When Be2Co3Lu (#191) (wavelength: 633, thickness: 10) is calculated with PBEsol, from the optical spectrum, the plasma frequency of the Drude term is 4.42 eV.

We ran r²SCAN, from the optical spectrum on Bi2LaMg2 (#164) and found that its plasma frequency of the Drude term is 3.13 eV.